Simulation summary

crystal & symmetry & functional & shear modulus [GPa] & Young's modulus [GPa] & Poisson ratio & density [g/cm³] & hydrostatic bulk modulus [GPa] & universal anisotropy index \\
\hline
S₄Y₅Zn & I4/m, #87 & r2SCAN & 52.9 & 131 & 0.24 & 4.83 & 84.5 & 0.87 \\